{"compound": "zinc-blende ZnSe", "space_group": "F-43m", "method": "DFT-PBEsol", "volume of the unit cell [Å³]": 179.5, "number of atoms in the cell": 8}
{"compound": "NbRu2", "space_group": "Fd-3m", "method": "MACE-MPA-0 (machine-learned potential)", "volume of the unit cell (24 atoms) [Å³]": 373.1}
{"compound": "ordered Ge0.9Si0.1", "space_group": "R3m", "method": "DFT-PBEsol", "volume of the unit cell (hexagonal axes, 30 atoms) [Å³]": 700.8}
{"compound": "ordered PbS0.6Se0.4", "space_group": "Immm", "method": "DFT-PBEsol", "volume of the unit cell [Å³]": 535.6, "number of atoms in the cell": 20}
{"compound": "AuCu3Sn2Bi2", "space_group": "P3m1", "method": "DFT-PBEsol", "volume of the unit cell (Z = 1) [Å³]": 165.2}
{"compound": "dibismuth triselenide", "space_group": "R-3c", "method": "DFT-r2SCAN", "volume of the unit cell (hexagonal axes, 30 atoms) [Å³]": 944.1}
{"compound": "ScAu4", "space_group": "C2/m", "method": "CHGNet 0.3.0 (machine-learned potential)", "volume of the unit cell [Å³]": 183.2, "number of formula units Z": 2, "volume per atom [Å³]": 18.32}
{"compound": "Fr2Na3Br5", "space_group": "C2/m", "method": "PET-MAD-S 1.6 (machine-learned potential)", "volume of the unit cell [Å³]": 723.8, "number of formula units Z": 2}
{"compound": "KBa2O6At", "space_group": "R-3", "method": "DFT-PBEsol", "volume of the unit cell (hexagonal axes, Z = 3) [Å³]": 514.4}
{"compound": "AgGaSiSe4", "space_group": "I-4", "method": "WC", "volume of the unit cell [Å³]": 343.0, "number of formula units Z": 2}
{"compound": "Cu2Zn3Sb4O16", "space_group": "P1", "method": "r2SCAN+U", "volume of the unit cell [Å³]": 313.2, "number of atoms in the cell": 25, "volume per atom [Å³]": 12.53}
{"compound": "elemental selenium", "space_group": "Pm-3m", "method": "HISS", "volume of the unit cell (1 atom) [Å³]": 21.52, "volume per atom [Å³]": 21.52}
{"compound": "zincospiroffite (Zn2Te3O8)", "method": "r2SCANh", "volume of the unit cell (52 atoms) [Å³]": 764.4}
{"compound": "Nb2VCN2", "space_group": "Amm2", "method": "DFT-PBEsol", "volume of the unit cell (Z = 2) [Å³]": 121.2, "volume per atom [Å³]": 10.10}
{"compound": "zinc(II) chloride", "space_group": "Pnnm", "method": "DFT-PBEsol", "volume of the unit cell (Z = 2) [Å³]": 121.8}
{"compound": "rock-salt AlAs", "space_group": "Fm-3m", "method": "SevenNet-0 (machine-learned potential)", "volume of the unit cell [Å³]": 148.5, "number of atoms in the cell": 8, "volume per atom [Å³]": 18.57}